Calculated properties

KSmIn2Br6 (R3) by r2SCAN+rVV10 shifted to the HSE06 gap -> refractive index n (λ → ∞) 1.97, ε_inf 3.86, refractive index at a wavelength of 589 nm 2.05, optical anisotropy Δn in the long-wavelength limit 0.037, birefringence (λ = 589 nm) 0.045, Vd 16
K2HgGeTe4 (I-42m) by r2SCAN+rVV10 shifted to the HSE06 gap -> refractive index n (λ → ∞) 2.87, ε_inf 8.26, refractive index at a wavelength of 589 nm 3.48, optical anisotropy Δn in the long-wavelength limit 0.403, birefringence (λ = 589 nm) 1.254, lowest photon energy with direct absorption coefficient α_dir ≥ 1 μm⁻¹ 1.35 eV
LaHBrF (R-3m) by r2SCAN+rVV10 shifted to the HSE06 gap -> refractive index n (λ → ∞) 1.91, ε_inf 3.65, refractive index at a wavelength of 589 nm 1.95, optical anisotropy Δn in the long-wavelength limit 0.087, birefringence (λ = 589 nm) 0.095, Vd 34
Cs3Ag2CdF9 (P-3m1) by r2SCAN shifted to the HSE06 gap -> refractive index n (λ → ∞) 3.74, ε_inf 14.0, refractive index at a wavelength of 589 nm 0.22, optical anisotropy Δn in the long-wavelength limit 0.958, birefringence (λ = 589 nm) 0.304, lowest photon energy with direct absorption coefficient α_dir ≥ 1 μm⁻¹ 0.41 eV
FrPoF6 (R-3m) by r2SCAN shifted to the HSE06 gap -> refractive index n (λ → ∞) 1.56, ε_inf 2.45, refractive index at a wavelength of 589 nm 1.59, optical anisotropy Δn in the long-wavelength limit 0.004
CaAgRhF6 (P4_2nm) by r2SCAN shifted to the HSE06 gap -> refractive index n (λ → ∞) 1.65, ε_inf 2.71, refractive index at a wavelength of 589 nm 1.68, optical anisotropy Δn in the long-wavelength limit 0.010, birefringence (λ = 589 nm) 0.005, Vd 23
SrPd2F8 (C2/m) by r2SCAN shifted to the HSE06 gap -> refractive index n (λ → ∞) 1.85, ε_inf 3.44, refractive index at a wavelength of 589 nm 2.00, optical anisotropy Δn in the long-wavelength limit 0.434, birefringence (λ = 589 nm) 0.718, lowest photon energy with direct absorption coefficient α_dir ≥ 1 μm⁻¹ 3.27 eV
HoMo2SbO9 (C2/c) by r2SCAN shifted to the HSE06 gap -> refractive index n (λ → ∞) 2.05, ε_inf 4.20, refractive index at a wavelength of 589 nm 2.11, optical anisotropy Δn in the long-wavelength limit 0.036, birefringence (λ = 589 nm) 0.042, Vd 24
K2TlSbCl6 (R3) by r2SCAN shifted to the HSE06 gap + SOC -> refractive index n (λ → ∞) 1.91, ε_inf 3.64, refractive index at a wavelength of 589 nm 2.01, optical anisotropy Δn in the long-wavelength limit 0.027, birefringence (λ = 589 nm) 0.033, Vd 11
Cs5AgAs2 (R-3m) by r2SCAN+rVV10 shifted to the HSE06 gap -> refractive index n (λ → ∞) 2.57, ε_inf 6.62, refractive index at a wavelength of 589 nm 3.27, optical anisotropy Δn in the long-wavelength limit 0.239, birefringence (λ = 589 nm) 0.489, lowest photon energy with direct absorption coefficient α_dir ≥ 1 μm⁻¹ 1.93 eV
BaCaRu2O8 (R-3) by r2SCAN shifted to the HSE06 gap -> refractive index n (λ → ∞) 2.09, ε_inf 4.39, refractive index at a wavelength of 589 nm 2.21, optical anisotropy Δn in the long-wavelength limit 0.039, birefringence (λ = 589 nm) 0.015, lowest photon energy with direct absorption coefficient α_dir ≥ 1 μm⁻¹ 2.64 eV
Mg3H5F (P2/m) by r2SCAN shifted to the HSE06 gap -> refractive index n (λ → ∞) 1.74, ε_inf 3.03, refractive index at a wavelength of 589 nm 1.78, optical anisotropy Δn in the long-wavelength limit 0.051, birefringence (λ = 589 nm) 0.056, Vd 29
C13H11ClN2OPt (P-1) by r2SCAN+rVV10 shifted to the HSE06 gap -> refractive index n (λ → ∞) 2.12, ε_inf 4.50, refractive index at a wavelength of 589 nm 2.62, optical anisotropy Δn in the long-wavelength limit 0.776, birefringence (λ = 589 nm) 1.895, lowest photon energy with direct absorption coefficient α_dir ≥ 1 μm⁻¹ 1.79 eV
RbCa(CO3)F (P-6m2) by r2SCAN shifted to the HSE06 gap -> refractive index n (λ → ∞) 1.55, ε_inf 2.41, refractive index at a wavelength of 589 nm 1.56, optical anisotropy Δn in the long-wavelength limit 0.103, birefringence (λ = 589 nm) 0.109, Vd 71
K2Sc2UTe6 (C2/m) by r2SCAN+rVV10 shifted to the HSE06 gap -> refractive index n (λ → ∞) 2.59, ε_inf 6.70, refractive index at a wavelength of 589 nm 3.05, optical anisotropy Δn in the long-wavelength limit 0.349, birefringence (λ = 589 nm) 0.739, lowest photon energy with direct absorption coefficient α_dir ≥ 1 μm⁻¹ 1.73 eV
C10H10N8 (P2_1/c) by r2SCAN+rVV10 shifted to the HSE06 gap -> refractive index n (λ → ∞) 2.04, ε_inf 4.18, refractive index at a wavelength of 589 nm 2.72, optical anisotropy Δn in the long-wavelength limit 0.596, birefringence (λ = 589 nm) 1.650, lowest photon energy with direct absorption coefficient α_dir ≥ 1 μm⁻¹ 2.15 eV
Ba3Rh2H12 (P-3m1) by r2SCAN shifted to the HSE06 gap -> refractive index n (λ → ∞) 2.02, ε_inf 4.06, refractive index at a wavelength of 589 nm 2.08, optical anisotropy Δn in the long-wavelength limit 0.007, birefringence (λ = 589 nm) 0.005, Vd 21
Fe2TiO4 (P21) by r2SCAN+U shifted to the HSE06 gap -> refractive index n (λ → ∞) 2.30, ε_inf 5.28, refractive index at a wavelength of 589 nm 2.47, optical anisotropy Δn in the long-wavelength limit 0.053, birefringence (λ = 589 nm) 0.064, lowest photon energy with direct absorption coefficient α_dir ≥ 1 μm⁻¹ 2.30 eV
C6H16I4N2Pb (P21/c) by r2SCAN+rVV10 shifted to the HSE06 gap -> refractive index n (λ → ∞) 1.97, ε_inf 3.89, refractive index at a wavelength of 589 nm 2.09, optical anisotropy Δn in the long-wavelength limit 0.071, birefringence (λ = 589 nm) 0.122, Vd 9.0
CaYCuTe2S (Cmcm) by r2SCAN shifted to the HSE06 gap -> refractive index n (λ → ∞) 2.88, ε_inf 8.31, refractive index at a wavelength of 589 nm 3.36, optical anisotropy Δn in the long-wavelength limit 0.098, birefringence (λ = 589 nm) 0.280, lowest photon energy with direct absorption coefficient α_dir ≥ 1 μm⁻¹ 1.80 eV
SrRuOsO6 (P312) by r2SCAN shifted to the HSE06 gap -> refractive index n (λ → ∞) 2.72, ε_inf 7.39, refractive index at a wavelength of 589 nm 4.05, optical anisotropy Δn in the long-wavelength limit 0.776, birefringence (λ = 589 nm) 2.524, lowest photon energy with direct absorption coefficient α_dir ≥ 1 μm⁻¹ 1.73 eV
K3ScU2O9 (P-3m1) by r2SCAN shifted to the HSE06 gap -> refractive index n (λ → ∞) 2.04, ε_inf 4.15, refractive index at a wavelength of 589 nm 2.10, optical anisotropy Δn in the long-wavelength limit 0.013, birefringence (λ = 589 nm) 0.016, Vd 22
CsVO3 (Pbcm) by r2SCAN shifted to the HSE06 gap -> refractive index n (λ → ∞) 1.83, ε_inf 3.36, refractive index at a wavelength of 589 nm 1.87, optical anisotropy Δn in the long-wavelength limit 0.128, birefringence (λ = 589 nm) 0.132, Vd 28
Ho2NiB4O10 (P21/c) by r2SCAN+U shifted to the HSE06 gap -> refractive index n (λ → ∞) 1.82, ε_inf 3.31, refractive index at a wavelength of 589 nm 1.84, optical anisotropy Δn in the long-wavelength limit 0.035, birefringence (λ = 589 nm) 0.038, Vd 70